InGa<sub>2</sub>Al<sub>3</sub>As<sub>6</sub> (P3m1, no. 156) (-1.6% uniaxial strain parallel to [11-20]) was studied in HSE06, where its mean transverse strain equals 0.475 %.
ScAgGa (P-6m2) (-0.75% uniaxial strain along [1-100]) was studied in r²SCAN, where its mean transverse strain equals 0.233 %.
Within r²SCAN, Hf<sub>4</sub>MgC<sub>2</sub>As (P-6m2, no. 187) (-0.8% uniaxial strain parallel to [0001]) is found to have a mean transverse strain of 0.180 %.
MgZn5O6 (P-3m1) (-0.5% uniaxial strain along [0001]) was studied in r²SCAN, where its mean transverse strain equals 0.135 %.